Simulation summary

compound & space group & functional & result \\
\hline
titanium molybdenum silicide (Ti2MoSi) & Ama2 & PET-MAD-S 1.6 (machine-learned potential) & volume of the unit cell 238.4 Å³; number of formula units Z 4; volume per atom 14.90 Å³ \\
lanthanum bismuth oxide (La4Bi2O3) & P-6m2 & SevenNet-0 (machine-learned potential) & volume of the unit cell 239.8 Å³; number of formula units Z 1 \\